Compound & Symmetry & Functional & Calculated direct gap E$_g$,dir [eV] \\
\hline
monoclinic Cd$_2$BaCs$_2$S$_4$ & C2/m & ωB97X & 7.321 \\